At the GGA-PBE level, RuCu2Co2 (I4/mmm) shows a unit cell volume (10 atoms) of 120.3 Å³. At the r2SCAN+U level, triclinic magnesium titanium vanadium oxide (MgTi3V5O16) (P1) shows a conventional cell volume of 270.2 Å³ and a number of formula units Z of 1. According to MACE-MPA-0 (machine-learned potential), Sc2CuC2 (C2/m) has a cell volume (20 atoms) of 265.1 Å³. At the GGA-PBEsol level, rhombohedral silver tantalum niobium oxide (Ag2TaNbO6) (R-3) shows a cell volume V (hexagonal axes) of 358.2 Å³ and a number of formula units Z of 3. According to r²SCAN, spinel sodium tungstate has a cell volume V of 751.0 Å³ and a number of formula units Z of 8. At the r²SCAN level, Rb2TiTeO6 (R3) shows a unit cell volume (hexagonal axes, Z = 3) of 477.3 Å³. According to PET-OMAD-S (machine-learned potential), cubic Pt-Ti compound PtTi (P2_13) has a cell volume V (Z = 4) of 124.8 Å³. At the r²SCAN level, YbAuSb (P63mc) shows a cell volume V of 144.5 Å³ and a number of atoms in the cell of 6. According to r2SCAN+U, NaMnFeO4 (Cmc21) has a unit cell volume (28 atoms) of 277.5 Å³ and a volume per atom of 9.910 Å³. According to HSE, trigonal indium arsenide (In3As2) (P-3m1) has a unit cell volume of 132.6 Å³, a number of atoms in the cell of 5 and a volume per atom of 26.51 Å³. At the HSE06+D3 level, monoclinic C8H19AlCl2N2 (P2_1) shows a unit-cell volume of 608.7 Å³ and a number of formula units Z of 2. According to OFR2, cubic tantalum (Ta) (Fm-3m) has a unit cell volume of 73.35 Å³ and a number of atoms in the cell of 4.